With CHGNet 0.3.0 (machine-learned potential), we obtain for SnGe (Fmmm) a unit cell volume (16 atoms) of 402.9 Å³.

Calculations on the titanium palladium silicide TiPdSi (P6₃mc) with r²SCAN-L yield a unit cell volume (Z = 2) of 91.88 Å³.